Calculated properties

HfTaS2Se2 [C2/m, no. 12], sheet, N = 2 layers | r2SCAN+D3(BJ) | cleaving energy: 0.4 J m⁻²
SiSbTe3 [R-3], sheet, 2 layers | r2SCAN+rVV10 | cleaving energy: 0.3 J m⁻²